Calculations on LiCdSb in F-43m with DFT-PBEsol yield a net magnetic moment of 0.00 μB per atom.
With r2SCAN, we obtain for SnS co-doped with 10^20.5 cm⁻³ Na and 10^20.3 cm⁻³ Sb and grown at 700 °C with an anion share of 0.8 a log10 of the holes per cm³ of 20.40, an acceptor level of 0.00141 eV, a log10 of the solubility per cm³ of 20.87 and a supersaturation of -0.0303 eV.
With DFT-r2SCAN, we obtain for Rb$_2$PtGe$_2$ in No. 164 a formation energy of -0.13 eV per atom.
Calculations on ordered ZrI$_{1.5}$Br$_{1.5}$ in No. 189 with DFT-r2SCAN yield a density of 4.31 g/cm³, an energy above competing phases of 4 meV/atom and a cohesive energy of 3.76 eV/atom.
Calculations on HfSe$_2$I$_2$ in No. 12 with DFT-HSE06 yield a calculated least direct gap of 2.10 eV.
Calculations on Sc2TiO5 in Cmcm with DFT-r2SCAN yield a density of 3.62 g/cm³ and a cohesive energy of 7.02 eV/atom.
Calculations on KCaAlF6 in P312 with DFT-r2SCAN yield a volume of 15.9 Å³ per atom.
Calculations on NaHgSb in P63/mmc with DFT-r2SCAN yield a density of 6.52 g/cm³, a cohesive energy of 1.67 eV/atom and a states at Fermi level of 0.035 per eV per atom.